| formula | space group | case | theory | remark | result |
|---|---|---|---|---|---|
| SrSnSeS | Pmm2 | holes | r²SCAN + SOC | The undoped crystal's own electrons and holes change the coefficient by 10 μV/K or more up to 10¹⁸ per cm³ at 600 K and up to 10¹⁹ at 900 K, and the second set's often at heavier doping and lower temperature too. Those values hang on the gap, and on giving electrons and holes the same relaxation time. r2SCAN usually makes a gap too narrow. HSE06 gives these bands a gap of 0.47 eV | Seebeck coefficient at 300 K (doping 1e+18 per cm³) 320 μV/K; Seebeck coefficient at 300 K (doping 1e+19 per cm³) 152 μV/K; Seebeck coefficient at 300 K (doping 1e+20 per cm³) 56 μV/K |
| palladium pyrophosphate | C2/c, no. 15 | n-type conduction | r²SCAN + SOC | The undoped crystal's own electrons and holes change the coefficient by 10 μV/K or more up to 10¹⁸ per cm³ at 900 K, and the second set's often at heavier doping and lower temperature too. Those values hang on the gap, and on giving electrons and holes the same relaxation time. r2SCAN usually makes a gap too narrow. HSE06 gives these bands a gap of 2.85 eV | Seebeck coefficient at 300 K (doping 1e+18 per cm³) -605 μV/K; Seebeck coefficient at 300 K (doping 1e+19 per cm³) -408 μV/K; Seebeck coefficient at 300 K (doping 1e+20 per cm³) -222 μV/K; Seebeck coefficient at 300 K (doping 1e+21 per cm³) -96 μV/K |